Calculated properties

Compound & Symmetry & Theory & ΔE_f [eV atom⁻¹] \\
\hline
InPdRhHf & F-43m, no. 216 & r2SCAN & -0.77 \\